## Laves phase U2Fe3Ge in P63/mmc
r2SCAN meta-GGA results
average volume per atom: 16 Å^3/atom